Calculated properties

When In₆P₄SbAs in C222, orthorhombic is calculated with B3LYP, the theoretical band gap E_g is 0.99 eV.